DFT results

Crystal; Space group; System; experiment; Theory; Calculated band gap [eV]
La₄Sb₂N₂Se; C2/m; -; -; HSE06; 0.0
B11 TiAg; P4/nmm; (101) facet, t_film = 5.4 Å; -; HISS; 0.0
Ti₂AlN; R3̄m; -; Ti2AlN (MAX phase, P63/mmc): band gap 0 eV (a metal, no gap); HSEsol; 0.0
YCuW2O8; P2/c; -; -; DD-r²SCANH with spin-orbit coupling; 2.2
LiMg₂AlTe₄; I4̄2m; -; -; r²SCAN+rVV10; 2.9
Sc₂InAl₃N₆; P3̄m1; biaxially strained by +0.8% in the (0001) plane; -; HSE06; 2.4
BaSrTiS₄; P2₁/m; -; -; GW (G0W0@r²SCAN); 3.7
AlSiCN; P3m1; -; -; DD-r²SCANH; 5.0
orthorhombic LaGaO3; Pnma; -; band gap 4.4 eV (orthorhombic perovskite); HSE06; 5.4
C₆H₁₂N₂O₄Pd; P1̄; -; -; HSE06; 4.9
BaMo2O4(PO4)2; P21/c; -; -; DD-r²SCANH with spin-orbit coupling; 5.9
SbAs₃Se₆; P2₁/m; uniaxially strained by -0.8% along [100]; -; MN15; 2.3
Zr₂NbCd₃; P4/mmm; -; -; r2SCAN; 0.0
Cu₂MgSiTeSe₃; Cm; -; -; HSE06; 1.8
Ga₂AlSb₃; C222₁; -; -; HSE06; 1.2
HfMnZn₁₇; R3m; -; -; r2SCAN; 0.0